Computed values

1. EuMgNiH4 (P2_13): r²SCAN bulk modulus 54 GPa
2. Zr4Co3Rh (Pm): r²SCAN bulk modulus 132 GPa